Calculated properties

PBEsol, Reuss's bound at 300 K gives LaNiGe [P2$_1$3, No. 198] a PBEsol Reuss bulk modulus K$_R$ at 300 K of 91.3 GPa.
PBEsol, Reuss's bound at 300 K gives Hf2MoB2 [P4/mbm] a PBEsol Reuss bulk modulus K$_R$ at 300 K of 213 GPa.
PBEsol, Reuss's bound at 300 K gives zircon-type ThGeO$_4$ a PBEsol Reuss bulk modulus K$_R$ at 300 K of 160 GPa. Measurements on ThGeO4 (I41/amd) find a bulk modulus of 186 GPa (zircon).
PBEsol, Reuss's bound at 300 K predicts that Cu$_3$Ge$_4$As$_7$ [R3, No. 146] has a PBEsol Reuss bulk modulus K$_R$ at 300 K of 72.6 GPa.
PBEsol, Reuss's bound at 300 K predicts that Cs$_2$Ba$_3$GeCl$_4$ [Immm, No. 71] has a PBEsol Reuss bulk modulus K$_R$ at 300 K of 16.9 GPa.
PBEsol, Reuss's bound at 300 K predicts that LiPrHoAl [F$\bar{4}$3m, No. 216] has a PBEsol Reuss bulk modulus K$_R$ at 300 K of 46 GPa.
PBEsol, Reuss's bound at 300 K predicts that LiHf$_2$TiN$_4$ [I$\bar{4}$m2, No. 119] has a PBEsol Reuss bulk modulus K$_R$ at 300 K of 228 GPa.
PBEsol, Reuss's bound at 300 K predicts that Rb$_3$Lu$_3$Te$_2$S$_4$ [P$\bar{3}$m1, No. 164] has a PBEsol Reuss bulk modulus K$_R$ at 300 K of 39 GPa.
PBEsol, Reuss's bound at 300 K gives CaB2C4 [Amm2] a PBEsol Reuss bulk modulus K$_R$ at 300 K of 110.9 GPa.
PBEsol, Reuss's bound at 300 K gives LaRuGeSi [Cmcm, No. 63] a PBEsol Reuss bulk modulus K$_R$ at 300 K of 108 GPa.
PBEsol, Reuss's bound at 300 K gives LaRhP [P6$_3$/mmc, No. 194] a PBEsol Reuss bulk modulus K$_R$ at 300 K of 117.4 GPa.
PBEsol, Reuss's bound at 300 K gives RbNaO [P4/nmm, No. 129] a PBEsol Reuss bulk modulus K$_R$ at 300 K of 32 GPa.
PBEsol, Reuss's bound at 300 K predicts that CaRh$_3$B$_2$ [P6/mmm, No. 191] has a PBEsol Reuss bulk modulus K$_R$ at 300 K of 201 GPa.